Q: What does r²SCAN with HSE06 band edges give for TiAl₂/CdS(0001) (remark: this method failed its lab check)?
A: The n-type SBH is -0.42 eV and the p-type SBH is 2.58 eV.